First-principles data

We ran r²SCAN+rVV10 on AsBiCaMg$_{2}$ (P3m1) and found that its K$_{0}$ is 47 GPa. When La$_{3}$OSn (P$\bar{1}$) is calculated with r²SCAN+rVV10, the K$_{0}$ is 45 GPa. When Cu$_{8}$Zn (I4/mmm) is calculated with r²SCAN, the K$_{0}$ is 157 GPa. When Ir$_{2}$RuSc$_{3}$ (P$\bar{3}$m1) is calculated with r²SCAN, the K$_{0}$ is 172 GPa. We ran PET-OMAD-S (machine-learned potential) on Ni$_{2}$ScSi$_{2}$ (I4/mmm) and found that its K$_{0}$ is 148 GPa. When Fe$_{3}$Mn$_{2}$Zn (P4/mmm) is calculated with r²SCAN, the K$_{0}$ is 120 GPa. When Ga$_{5}$Rh$_{2}$ (C2/c) is calculated with r²SCAN, the K$_{0}$ is 113 GPa. We ran r²SCAN on Ag2Ga2TeS3 (C2) and found that its K$_{0}$ is 59 GPa. We ran PET-OMAD-S (machine-learned potential) on GaMg$_{3}$N (Pm$\bar{3}$m) and found that its K$_{0}$ is 73 GPa. We ran r²SCAN+rVV10 on C$_{4}$H$_{6}$O$_{4}$Zn (P2$_{1}$/c) and found that its K$_{0}$ is 11 GPa. When Al$_{3}$IrTa$_{2}$ (P6$_{3}$/mmc) is calculated with SevenNet-l3i5 (machine-learned potential), the K$_{0}$ is 184 GPa. We ran r²SCAN on NiTi$_{2}$V (P4/mmm) and found that its K$_{0}$ is 141 GPa. Experimentally, GaSb (F-43m) has a bulk modulus of 56 GPa (zincblende). When GaSb-I is calculated with r²SCAN+rVV10, the K$_{0}$ is 56 GPa. When tetragonal O$_{3}$PbV is calculated with r²SCAN, the K$_{0}$ is 65 GPa. When C$_{4}$Ti$_{3}$V (Cmmm) is calculated with r²SCAN, the K$_{0}$ is 278 GPa. We ran r²SCAN on Cu$_{2}$PtY$_{8}$ (C2/m) and found that its K$_{0}$ is 55 GPa. We ran r²SCAN on AlFe$_{6}$Si (P4/mmm) and found that its K$_{0}$ is 163 GPa. When CTa$_{2}$ (Pnma) is calculated with r²SCAN, the K$_{0}$ is 274 GPa. When Cu$_{3}$O$_{4}$ (Ibam) is calculated with r²SCAN, the K$_{0}$ is 90 GPa. We ran r²SCAN on AgO$_{7}$P$_{2}$Pd (C2) and found that its K$_{0}$ is 115 GPa. When IrLa$_{2}$Zn$_{7}$ (P$\bar{4}$m2) is calculated with r²SCAN, the K$_{0}$ is 83 GPa. We ran r²SCAN on BLa$_{2}$Pd$_{8}$ (Amm2) and found that its K$_{0}$ is 131 GPa. Experimentally, InO4V (Cmcm) has a bulk modulus of 69 GPa (CrVO4-type). We ran HSEsol, Reuss's bound, as under hydrostatic pressure on InO$_{4}$V-III and found that its K$_{0}$ is 86 GPa. When RhSrZr (P4/nmm) is calculated with r²SCAN, the K$_{0}$ is 47 GPa.